Calculated properties

We ran HSE06 on ordered Mg₀.₂₅Cd₀.₇₅O (P4̄3m, No. 215) and found that its calculated band gap is 1.83 eV.

When a (111̄) slab of M-neodymium niobate (O termination above Nd) is calculated with r²SCAN (remark: 4f levels left out), the tensile surface stress averaged over directions is 0.6 N/m.